Simulation summary

Formula, Space group, System, Functional, Remark, Result
rubidium tin oxide (Rb2SnO2), "P-1, No. 2", -, r2SCAN+rVV10, -, calculated band gap 1.73 eV
barium gallium aluminum oxide (BaGaAlO4), "C2, No. 5", -, r2SCAN, signs depend on the cell's orientation, linear EO (Pockels) coefficient r63 0.22 pm/V; linear EO (Pockels) coefficient r12 -0.15 pm/V
SrSc2S3O, "Cmc21, No. 36", under biaxial strain of +1.5% in the (001) plane, PET-OMat-S+D3(BJ) (machine-learned potential), -, strain energy 3.384 meV/atom; ⟨σ_∥⟩ (tension positive) 1.844 GPa
La2Pd6AsP, "Pmmn, No. 59", -, r2SCAN, -, partial DOS of La 5d states at E_F per eV and La atom 0.57; partial DOS of La 4f states at E_F per eV and La atom 0.049; partial DOS of Pd 4d states at E_F per eV and Pd atom 0.16; partial DOS of As 4s states at E_F per eV and As atom 0.072; partial DOS of As 4p states at E_F per eV and As atom 0.27; partial DOS of P 3p states at E_F per eV and P atom 0.21
Ti-Pd-Au compound Ti3Pd4Au2, "P-1, No. 2", -, r2SCAN, -, ΔH_f -0.58 eV per atom
Tb-Pd-Sn compound Tb2Pd2Sn, "P4/mbm, No. 127", -, r2SCAN, -, shear modulus of elasticity 33.5 GPa; tensile modulus 90.0 GPa; ν 0.35; density 9.84 g/cm3; bulk modulus −V(∂P/∂V) 97.0 GPa; universal anisotropy index A^U 0.28
Rb3NbTe3Se, "R3m, No. 160", -, r2SCAN+rVV10, elastically unstable, elastic tensor component C11 19.3 GPa; elastic tensor component C12 11.9 GPa; elastic tensor component C13 9.8 GPa; elastic tensor component C33 27.7 GPa; elastic tensor component C44 6.1 GPa; elastic tensor component C14 -7.0 GPa
Yb-Co-Ga compound Yb2Co3Ga9, "Cmcm, No. 63", -, r2SCAN, -, Fermi-level density of states g(E_F) in the presence of SOC 1.08 per eV per atom
"β-Al1.25In0.5Ga0.25O3/β-AlIn0.5Ga0.5O3 heterojunction, pseudomorphic on β-Ga2O3(−201)", -, -, a dielectric-dependent hybrid + SOC, this method failed a lab check: barrier for holes, hole barrier from the first layer into the second layer -0.123 eV
RePCl9, "P-1, No. 2", -, r2SCAN+rVV10, -, average Bader volume per Re atom 13.4 Å^3; average Bader volume per P atom 5.8 Å^3; average Bader volume per Cl atom 28.1 Å^3
TiNbGe, Pmm2, -, rSCAN, doubtful: it includes the strain energy of another functional's geometry, ΔH_f -0.59 eV per atom
Ba2OSe, "Cmc21, No. 36", -, r2SCAN+rVV10, -, electron occupation of the 5p subshell per barium atom 6.0; centre of gravity of the occupied Ba 5p states with respect to the top of the valence band -11.38 eV; electron occupation of the 2p subshell per oxygen atom 5.4; centre of gravity of the occupied O 2p states with respect to the top of the valence band -0.98 eV; electron occupation of the 4p subshell per selenium atom 5.4; centre of gravity of the occupied Se 4p states with respect to the top of the valence band -0.67 eV
LaCu2In2, C2/m, -, r2SCAN, -, electric field gradient V_zz at La 9.92 ×10²¹ V/m²; asymmetry parameter of the electric field gradient at La 0.22; absolute value of eQV_zz/h at the lanthanum nucleus 49.4 MHz; highest ν_NQR(La) 10.5 MHz; electric field gradient V_zz at Cu 4.16 ×10²¹ V/m²; asymmetry parameter of the electric field gradient at Cu 0.25
La2MgNi4Si3, P-4m2, -, r2SCAN, "metallic, and in good metals electrons carry most of the heat", K/μ 2.56; longitudinal sound velocity v_L 5.32 km/s; v_t 2.70 km/s; average sound speed v_avg 3.02 km/s; Debye temp. 352 K; κ_min 0.91 W/m·K
strontium zinc iridium oxide (Sr2ZnIrO6), "I4/m, No. 87", -, r2SCAN, -, maximum spin moment within an atomic sphere 1.14 μ_B
lanthanum tin bismuth telluride (La4SnBi2Te), "I-4m2, No. 119", -, r2SCAN+rVV10, -, average Bader volume per La atom 25.2 Å^3; average Bader volume per Sn atom 46.2 Å^3; average Bader volume per Bi atom 46.6 Å^3; average Bader volume per Te atom 43.8 Å^3
V-Pd-Cu compound V3PdCu, "I4mm, No. 107", -, r2SCAN, -, ΔH_f -0.12 eV per atom
Ba4BiPO, I4mm, -, r2SCAN + SOC, "The undoped crystal's own electrons and holes change the coefficient by 10 μV/K or more up to 10¹⁸ per cm³ at 600 K and up to 10¹⁹ at 900 K, and the second set's often at heavier doping and lower temperature too. Those values hang on the gap, and on giving electrons and holes the same relaxation time. r2SCAN usually makes a gap too narrow. HSE06 gives these bands a gap of 0.69 eV", undoped Seebeck coefficient at 300 K -43 μV/K; undoped Seebeck coefficient at 600 K -43 μV/K; undoped Seebeck coefficient at 900 K -51 μV/K
La-Mg-Co compound La2MgCo9, "R3m, No. 160", -, r2SCAN, -, magnetic moment 1.10 μB per atom
potassium sodium vanadium bromide (K3Na3VBr8), "R-3m, No. 166", -, r2SCAN+U+rVV10, -, Curie–Weiss temperature -0.80 K
alpha-SrCN2, Pnma, "P on N's site, site 4c at 0.42 0.25 0.32", r2SCAN with HSE06 band edges, further charges may be stable, "0–0 transition energy for electron capture starting from charge state +1 3.83 eV; Franck–Condon relaxation energy on electron trapping by the +1 charge state 0.80 eV; ⟨ħω⟩ (e⁻ capture, initial q = +1) 61 meV; lower limit on the Huang–Rhys factor for electron capture by a center of charge +1 13.1; classical nonradiative multiphonon (NMP) barrier for electron capture in charge state +1 2.87 eV; peak emission energy E_em for electron capture at charge +1 (if radiative) 3.03 eV"
Cu2ZrTeS2, "C2/m, No. 12", -, HSE06 + SOC, -, intrinsic thermopower along the third most conductive direction at 300 K -854 μV/K; intrinsic thermopower along the third most conductive direction at 600 K -560 μV/K; intrinsic thermopower along the third most conductive direction at 900 K -418 μV/K
Ca2ZrTiSi2O10, "P-1, No. 2", substitutional Eu on the Ca site, r2SCAN with HSE06 band edges, further charges may be stable, ε(1+/0) − E_v 3.04 eV; E_c − ε(1+/0) 1.97 eV
Li-Nb-Ir-Al compound LiNbIrAl, "P-42m, No. 111", under biaxial strain of +1.6% in the (100) plane, HSEsol, -, average DOS within approximately ±0.4 eV of the Fermi level 0.137 states/eV per atom; strain energy 6.436 meV/atom; ⟨σ_∥⟩ (tension positive) 4.441 GPa